Computed values

AgLi₃I₄ in I4̄2m by r2SCAN => cell volume V (Z = 2) 535.9 Å³, volume per atom 33.50 Å³
ScZnCuSe₃ in Cm by MACE-MPA-0 (machine-learned potential) => conventional cell volume 580.9 Å³, number of formula units Z 4
Pd₂La₂O₅ in P4₂/m by SevenNet-0 (machine-learned potential) => unit cell volume (18 atoms) 257.6 Å³
MgAs₂ in I4₁22 by r2SCAN => cell volume (Z = 4) 290.5 Å³, volume per atom 24.21 Å³
SnPdBaSi₂ in I4mm by MACE-MPA-0 (machine-learned potential) => unit cell volume 228.8 Å³, number of formula units Z 2, volume per atom 22.88 Å³
tsumoite (bismuth monotelluride) by r²SCAN+rVV10 => volume of the conventional unit cell (Z = 6) 419.0 Å³, volume per atom 34.92 Å³
Na3Zr3In2C2 in P-4m2 by MACE-MPA-0 (machine-learned potential) => conventional cell volume (10 atoms) 201.9 Å³
CoSn4 in Ccce by MACE-MPA-0 (machine-learned potential) => volume of the unit cell 452.5 Å³, number of atoms in the cell 20